First-principles data

Q: What does r2SCAN give for Pt₅Si (C2/m, no. 12)?
A: The unit-cell volume is 182.0 Å³ and the number of atoms in the cell is 12.

Task: estimate the PBEsol+D3 result for InGa₂N₃ (P6₃mc, no. 186).
Answer: unit-cell volume (Z = 2) 152.6 Å³ and volume per atom 12.71 Å³

Task: estimate the r2SCAN+rVV10 result for CdSeS (P2₁3, no. 198).
Answer: unit-cell volume (12 atoms) 271.8 Å³

Task: estimate the r2SCAN result for LiGd₂BeAl₂ (C2/m, no. 12).
Answer: unit-cell volume 235.3 Å³ and number of atoms in the cell 12

Q: What does SevenNet-l3i5 (machine-learned potential) give for GaAlNP (Pmc2₁, no. 26)?
A: The unit-cell volume is 121.7 Å³ and the number of formula units Z is 2.

Task: estimate the HSE06 result for BaCa₂Zn₂ (Cmmm, no. 65).
Answer: unit-cell volume 348.8 Å³, number of formula units Z 2 and volume per atom 34.88 Å³

Task: estimate the r2SCAN+rVV10 result for RbYO₂ (R3̄m, no. 166).
Answer: unit-cell volume (hexagonal axes, Z = 3) 202.3 Å³

Task: estimate the r2SCAN result for V3Pd21In8 (Fm-3m).
Answer: unit-cell volume 4099 Å³ and number of atoms in the cell 256

Q: What does PBE give for ZnCdCu₂F₈ (I422, no. 97)?
A: The unit-cell volume is 288.5 Å³ and the number of formula units Z is 2.

Task: estimate the PBEsol result for AlInSc₂O₆ (Cm, no. 8).
Answer: unit-cell volume 221.8 Å³, number of formula units Z 2 and volume per atom 11.09 Å³

Q: What does HSE06 give for BaGa₄Se₇ (Pc, no. 7)?
A: The unit-cell volume (Z = 2) is 653.8 Å³ and the volume per atom is 27.24 Å³.

Q: What does PET-OMat-S (machine-learned potential) give for CsYV₂O₆ (P4/mmm, no. 123)?
A: The unit-cell volume is 123.0 Å³, the number of formula units Z is 1 and the volume per atom is 12.30 Å³.

Task: estimate the HSE06 result for Al₂Se₂Te (I4₁md, no. 109).
Answer: unit-cell volume (Z = 4) 578.3 Å³

Task: estimate the MACE-MPA-0 (machine-learned potential) result for SrCrO₄ (I4₁/amd, no. 141).
Answer: unit-cell volume 387.9 Å³, number of atoms in the cell 24 and volume per atom 16.16 Å³

Task: estimate the PET-OMat-S (machine-learned potential) result for FePt₂Ag (P4/mmm, no. 123).
Answer: unit-cell volume (Z = 1) 61.07 Å³

Q: What does r2SCAN give for TiTa₂Si₂ (P4/mbm, no. 127)?
A: The unit-cell volume is 153.7 Å³ and the number of formula units Z is 2.

Task: estimate the PBEsol result for RbCrTe₂O₈ (P3̄, no. 147).
Answer: unit-cell volume 202.1 Å³ and number of atoms in the cell 12

Q: What does r2SCAN+D3(BJ) give for K2SeS2 (Cmc21)?
A: The unit-cell volume (Z = 4) is 539.8 Å³ and the volume per atom is 26.99 Å³.

Task: estimate the PBE result for ZnGa₂ (P4/mmm, no. 123).
Answer: unit-cell volume 54.63 Å³ and number of atoms in the cell 3

Task: estimate the MACE-MPA-0 (machine-learned potential) result for LiAgTa₂O₆ (R3, no. 146).
Answer: unit-cell volume (hexagonal axes, Z = 3) 357.4 Å³ and volume per atom 11.91 Å³

Task: estimate the PBEsol result for Bi₂Zr₅O₁₃ (P2₁/c, no. 14).
Answer: unit-cell volume (Z = 4) 1032 Å³

Task: estimate the PET-OMat-S (machine-learned potential) result for PtNi₃Ge₂ (P3m1, no. 156).
Answer: unit-cell volume 157.5 Å³ and number of atoms in the cell 12

Task: estimate the r2SCAN result for Sc₃Zr₅Ti (P6̄2m, no. 189).
Answer: unit-cell volume (9 atoms) 202.3 Å³

Task: estimate the r2SCAN+D3(BJ)-ATM+SOC result for ZrWSi (P6̄2m, no. 189).
Answer: unit-cell volume (Z = 3) 149.7 Å³

Task: estimate the PBEsol result for HoBi (Fm-3m).
Answer: unit-cell volume 247.7 Å³ and number of atoms in the cell 8

Task: estimate the r2SCAN result for Sc2TiGa (P-3m1).
Answer: unit-cell volume (24 atoms) 473.5 Å³

Task: estimate the SevenNet-l3i5 (machine-learned potential) result for Sr3NbO4 (Pm-3m).
Answer: unit-cell volume 125.8 Å³ and number of formula units Z 1

Q: What does HSE06 give for MoRh₂Cu (Pmmm, no. 47)?
A: The unit-cell volume (Z = 1) is 54.07 Å³.

Task: estimate the LDA result for W (Im3̄m, no. 229).
Answer: unit-cell volume (2 atoms) 30.81 Å³

Q: What does AM05 give for Ir₂Si (Fm3̄m, no. 225)?
A: The unit-cell volume (Z = 4) is 174.7 Å³.

Q: What does r2SCAN+rVV10 give for Ba4VN4 (P-1)?
A: The unit-cell volume (Z = 2) is 398.7 Å³ and the volume per atom is 22.15 Å³.

Q: What does HSE06 give for cubic SrGeO₃?
A: The unit-cell volume is 54.75 Å³ and the number of atoms in the cell is 5.